DFT results

We ran PET-MAD-S 1.6 (machine-learned potential) on Pb3CdTe4 [P4/mmm] and found that its c44 is 11.62 GPa, its Voigt-Reuss-Hill Poisson ratio ν_VRH is 0.277, its longitudinal acoustic velocity (polycrystalline average) is 2.961 km s⁻¹, its polycrystalline shear wave velocity is 1.644 km s⁻¹ and its Debye temperature Θ_D from the average sound velocity is 169.2 K.
We ran r2SCAN on Ba3SrP2N6 [P-3m1] and found that its electron effective mass m_n* (density of states) is 0.51 mₑ, its effective density of states in the conduction band at room temperature is 9e+18 per cm³, its energy separation between the two lowest conduction bands is 1.58 eV, its effective mass (holes) is 1.0 mₑ, its effective hole mass for density of states calculations is 1.6 mₑ and its N_v at room temperature is 4.9e+19 per cm³.
When Al1 Ge1 Po1 [#166] is calculated with r²SCAN+rVV10, the m_e* is 0.07 mₑ.
We ran r2SCAN on Al1 Sc5 Zn4 [#123] and found that its density of states within about 0.2 eV of the Fermi energy is 0.703 states/eV per atom, its Voigt–Reuss–Hill shear modulus is 50.55 GPa, its aggregate Young's modulus Y (VRH) is 125.8 GPa, its c11 is 119.0 GPa, its c12 is 60.93 GPa and its c13 is 67.04 GPa.